We ran GGA-PBE on SnGePb4 (P3m1) and found that its cell volume V is 236.9 Å³, its number of formula units Z is 1 and its volume per atom is 39.48 Å³.

When Ti3NiO (Cmcm) is calculated with GGA-PBEsol, the unit cell volume (20 atoms) is 247.2 Å³ and the volume per atom is 12.36 Å³.

When Cu2InAlSe4 (P-3m1) is calculated with PBEsol+D3, the volume of the unit cell is 185.4 Å³ and the number of atoms in the cell is 8.

When Pb7Cr8SnO32 (P1) is calculated with r²SCAN, the unit cell volume is 705.1 Å³ and the number of formula units Z is 1.